Simulation summary

Q: What does r²SCAN give for alpha-PbO2-type zinc fluoride (011) (outermost layer F, subsurface Zn)?
A: The surface energy γ is 0.71 J m-2.

Q: What does r2SCAN+rVV10 shifted to the HSE06 gap give for In6SnTe10 [C2]?
A: The calculated offset of the absorption onset above the band gap is 0.30 eV, the direct absorption onset at α = 10 μm⁻¹ is 2.27 eV, the α_direct at λ = 589 nm is 6.7 per μm and the photovoltaic efficiency limit of a 0.5 μm film from direct optical transitions is 23.3 %.

Q: What does r2SCAN+U give for Rh2WO6 [P312]?
A: The heat of formation is -1.50 eV/atom.

Task: estimate the MVS result for RuSi₂ [P4/mmm, No. 123].
Answer: DOS within ~0.2 eV of E_F 0.293 states/eV per atom and average electron speed at the Fermi level 4.356 10⁵ m/s

Task: estimate the r²SCAN result for TcP [Pnma].
Answer: ρ 7.91 g/cm3, decomposition energy (negative if stable) -49 meV per atom, cohesion energy 5.46 eV/atom and density of states at the Fermi energy 0.69 per eV per atom

Task: estimate the r2SCAN+rVV10 result for Ca6IrTe2 [P-62m] (remark: metallic, and in good metals electrons carry most of the heat).
Answer: ratio of bulk modulus to shear modulus 1.62, longitudinal elastic wave velocity (v_l) 4.05 km s⁻¹, transverse speed of sound 2.36 km s⁻¹, mean sound speed 2.61 km s⁻¹, Debye characteristic temperature 252 K and minimum lattice thermal conductivity 0.51 W/(m·K)

Q: What does r²SCAN give for BGaP₂ [P3m1, No. 156] (+1% uniaxial strain along [1-100])?
A: The lowest optical phonon frequency at Γ (imaginary shown as negative) is 129.1 1/cm, the Tr(κ_L)/3 at 300 K is 51.13 W/(m·K), the lattice thermal conductivity κ_⊥ (normal to c) at 300 K is 52.97 W/(m·K), the κ_L,c(300 K) is 47.44 W/(m·K) and the lattice thermal conductivity (κ_xx + κ_yy + κ_zz)/3 at 300 K with one isotope per element is 54.92 W/(m·K).

Task: estimate the LDA result for MgZn₈ [I4/mmm, No. 139].
Answer: DOS within ~0.2 eV of E_F 0.287 states/eV per atom

Task: estimate the HSE result for Hg₃Mg₄S₆Se [R3m, No. 160].
Answer: cell volume per atom 24.6 Å³ per atom

Q: What does r2SCAN+rVV10 give for monolayer PtS2 on Cu(100)?
A: The unrelaxed interfacial cleavage energy is 1.34 J m-2, the interface distance d is 2.07 angstrom and the work function Φ of the contact is 4.65 eV.

Task: estimate the r2SCAN+rVV10 with HSE06 band edges result for a Mg-on-Cu substitution in CuKS [Pnma, No. 62].
Answer: charge-state transition level (+/0) referenced to the VBM 1.89 eV and charge-state transition level (+/0) under the CBM 1.05 eV

Task: estimate the r²SCAN result for Au₄Mg₅Pt [P4/mmm, No. 123].
Answer: interband ε_2 at 3 eV 3.8 and interband ε_2 at 5 eV 2.6

Q: What does HSE give for ordered Hf₀.₅Zr₁.₅Ge₀.₅Si₀.₅ [C2, No. 5]?
A: The calculated bandgap is 0.00 eV.

Q: What does r2SCAN+rVV10 give for KCaPuCl6 [P-31c]?
A: The energy above hull (E_hull) is 48 meV per atom, the cohesion energy is 4.17 eV/atom, the ρ is 3.17 g/cm3 and the energy of formation including the spin-orbit interaction is -2.528 eV/atom.

Q: What does r²SCAN give for LiNp₃O₁₂Rb₄ [Im3̄m, No. 229]?
A: The energy above hull (E_hull) is 6 meV per atom, the cohesion energy is 5.28 eV/atom, the ρ is 6.51 g/cm3 and the energy of formation including the spin-orbit interaction is -2.734 eV/atom.

Task: estimate the HSE result for AgGaO₈Se₂ [P3̄, No. 147].
Answer: calculated bandgap 4.12 eV

Q: What does r2SCAN+rVV10 give for ordered Zr₀.₅Ti₀.₅SeHBr [R3m, No. 160] (1 + 1 superlattice)?
A: The electron effective mass m* is 1.69 m₀.

Q: What does HSE give for PrBi7Ti6O24 [P1] (remark: 4f levels left out)?
A: The calculated bandgap is 3.78 eV.

Task: estimate the r²SCAN result for ordered Ba₀.₈₇₅Ca₀.₁₂₅ [Fm3̄m, No. 225].
Answer: average net Bader charge per Ba atom 0.17 e and average net Bader charge per Ca atom -1.18 e

Q: What does r2SCAN+rVV10 shifted to the HSE06 gap give for Cs₂P₂S₇Y [C2, No. 5]?
A: The 589 nm refractive index along an indicatrix axis inclined at 25° to a is 2.16, the b-axis refractive index at 589 nm is 2.24 and the principal refractive index at 589 nm (axis inclined 45° to c) is 2.29.

Task: estimate the r²SCAN result for LuMoO₄ [P1̄, No. 2].
Answer: cell volume per atom 12.5 Å³ per atom

Q: What does r²SCAN give for Ag₂Al₇CaSr₂ [R3̄m, No. 166]?
A: The plasma frequency ω_p is 4.55 eV, the square root of the mean-square Fermi velocity is 6.56 ×10⁵ m/s, the figure of merit ρ_0λ is 16.6 ×10⁻¹⁶ Ω m², the minimum plasma energy ħω_p is 3.74 eV, the maximum plasma frequency is 4.91 eV and the ρ × λ (best axis) is 14.7 ×10⁻¹⁶ Ω m².

Q: What does r²SCAN give for YScAsSe [R3m]?
A: The bulk modulus K is 82 GPa.

Q: What does r²SCAN give for B₂CrFe [Amm2, No. 38]?
A: The logarithmic volume derivative of the magnetic moment is 1.04 and the hydrostatic bulk modulus is 282 GPa.

Task: estimate the r²SCAN result for B₆Ti₅ [Cmmm, No. 65].
Answer: elastic constant C44 211 GPa, elastic constant C55 247 GPa and elastic constant C66 220 GPa

Q: What does r²SCAN give for CoScSi₃ [I4mm, No. 107]?
A: The calculated bandgap is 0.00 eV.

Task: estimate the r2SCAN+rVV10 with HSE06 band edges result for Ca(111) on SiO2(0001) (quartz structure).
Answer: Schottky barrier Φ_n 1.09 eV

Q: What does r2SCAN+rVV10 shifted to the HSE06 gap give for C12H8N6O2S [C2/c]?
A: The n(0) is 1.87, the ion-clamped dielectric constant is 3.48, the real part of the complex refractive index at 589 nm is 1.93, the long-wavelength Δn is 0.297, the Δn(589 nm) is 0.332 and the constringence is 17.

Task: estimate the r²SCAN result for Sr₂Zn₃ [Cmcm, No. 63].
Answer: interband ε_2 at 0.5 eV 77, interband ε_2 at 0.75 eV 35, interband ε_2 at 1 eV 25, interband ε_2 at 1.25 eV 24, interband ε_2 at 1.5 eV 16 and interband ε_2 at 2 eV 8.2

Task: estimate the r2SCAN with independent particles and HSE06's gap, at 589 nm result for AsFI₆Mg₂ [P1̄, No. 2].
Answer: double refraction at 589 nm (if that is longer than the direct-gap wavelength) 0.205 and real part of the refractive index at 589 nm (provided the direct gap exceeds the photon energy) 2.37

Task: estimate the r²SCAN result for IrSi₃U [I4mm, No. 107].
Answer: number of 3p electrons per silicon atom in filled states 2.6 and mean energy of the filled silicon 3p states measured from the Fermi level -4.40 eV

Task: estimate the r²SCAN result for AuFeY₄ [C2/c, No. 15].
Answer: electric field gradient V_zz at Fe -2.83 ×10²¹ V/m² and EFG asymmetry (Fe) 0.46